First-principles data

We ran r²SCAN on CoFeRhSe4 (P4122, #91) and found that its mean atoms-in-molecules (AIM) basin volume for Co is 10.4 Å3, its mean atoms-in-molecules (AIM) basin volume for Fe is 14.8 Å3, its mean atoms-in-molecules (AIM) basin volume for Rh is 15.4 Å3 and its mean atoms-in-molecules (AIM) basin volume for Se is 23.3 Å3.
We ran r2SCAN+rVV10 on the Y4C5(100)/ZrPtGe(100) interface and found that its shortest film–substrate distance is 2.26 Å and its ΔΦ (Y4C5 relative to ZrPtGe) is 0.286 eV.